{"formula": "Mo2WH3", "sg": "Cmcm", "xc": "r2SCAN+SOC", "volume of the unit cell [Å³]": 209.5, "number of formula units Z": 4}
{"formula": "ZrGe2SiO8", "sg": "P3", "xc": "SevenNet-l3i5 (machine-learned potential)", "conventional cell volume (12 atoms) [Å³]": 242.6}
{"formula": "CaZn", "sg": "Cmcm", "xc": "PET-OMat-S (machine-learned potential)", "unit cell volume [Å³]": 212.7, "number of formula units Z": 4, "volume per atom [Å³]": 26.59}
{"formula": "Ti4CuAl5", "sg": "P4/mmm", "xc": "DFT-PBEsol", "cell volume [Å³]": 152.0, "number of atoms in the cell": 10, "volume per atom [Å³]": 15.20}
{"formula": "ScRh6SiP3", "sg": "P-6", "xc": "DFT (r2SCAN)", "conventional cell volume [Å³]": 154.3, "number of atoms in the cell": 11}
{"formula": "KTlCdCl4", "sg": "P2_1/m", "xc": "r2SCAN+rVV10", "cell volume (Z = 2) [Å³]": 418.6}
{"formula": "Zr2S", "sg": "Cmcm", "xc": "PET-OMat-S (machine-learned potential)", "unit-cell volume [Å³]": 244.5, "number of atoms in the cell": 12}
{"formula": "TiVO2", "sg": "Pbcm", "xc": "r2SCAN+U", "unit cell volume [Å³]": 161.6, "number of atoms in the cell": 16}
{"formula": "GeN", "sg": "Pnnm", "xc": "DFT-PBEsol", "unit cell volume (Z = 4) [Å³]": 117.4}
{"formula": "Y2PtAu", "sg": "P4/mmm", "xc": "SCAN", "conventional cell volume [Å³]": 86.36, "number of atoms in the cell": 4}
{"formula": "Fe2Al", "sg": "I4/mmm", "xc": "DFT-PBEsol", "remark": "doubtful: it relaxed to a cell whose proportions differ from the given one's by over 8%", "cell volume V (6 atoms) [Å³]": 69.53}
{"formula": "ZnGa2SnAs2P2", "sg": "C2", "xc": "r2SCAN+rVV10", "conventional cell volume (16 atoms) [Å³]": 358.4, "volume per atom [Å³]": 22.40}
{"formula": "RuCuAl", "sg": "F-43m", "xc": "DFT (LDA)", "unit cell volume (Z = 4) [Å³]": 171.9, "volume per atom [Å³]": 14.33}
{"formula": "BaPtCuZn", "sg": "R3m", "xc": "DFT (r2SCAN)", "volume of the conventional unit cell (hexagonal axes) [Å³]": 276.7, "number of atoms in the cell": 12}
{"formula": "Li3CaCoN3", "sg": "R-3", "xc": "DFT (r2SCAN)", "unit cell volume (hexagonal axes, Z = 6) [Å³]": 521.8, "volume per atom [Å³]": 10.87}
{"formula": "Ca2PbSnO6", "sg": "Pmm2", "xc": "DFT-PBE", "unit-cell volume [Å³]": 157.4, "number of atoms in the cell": 10}